At the r2SCAN level, Sc17WMo3O36 in P1, triclinic (remark: the magnetic order is undecided) shows a net moment per formula unit of 3.00 μB. At the r2SCAN level, half-Heusler ScPtSb in F-43m, cubic shows a net moment per formula unit of 0.00 μB. According to HSE06+D3, beta-lead(II) oxide in Pbcm, orthorhombic has a net moment per formula unit of 0.00 μB. According to HSE06+D3, CaIn2Se4 in R-3m, rhombohedral has a net moment per formula unit of 0.00 μB. According to r2SCAN, Fe2NiP in I-4, tetragonal has a net moment per formula unit of 4.81 μB. According to r2SCAN, CaWN2 in P63/mmc, hexagonal has a net moment per formula unit of 0.00 μB. At the PBEsol+SOC level, iron monoaluminide in Pm-3m, cubic (remark: other calculations of this phase find no net moment) shows a net moment per formula unit of 0.69 μB. At the r2SCAN+rVV10 level, PdFe4Ni2 in P-1, triclinic (remark: another spin order may be lower) shows a net moment per formula unit of 13.47 μB.